Computed values

Compound, Symmetry, Case, Method, Result
stannite Cu2HgSiTe4, No. 121, "Mo substituting for Si (MoSi), 1 in every 5 substituted", B3LYP, computed largest gap near EF 1.406 eV; computed occupied-unoccupied gap 1.406 eV; total magnetic moment per cell 2 Bohr magnetons; maximum local spin moment 1.693 Bohr magnetons
F6GaK2Li, No. 225, "Zn substituting for Ga (ZnGa), 1 in every 4 substituted", r2SCAN, computed largest gap near EF 7.034 eV; computed occupied-unoccupied gap 0.000 eV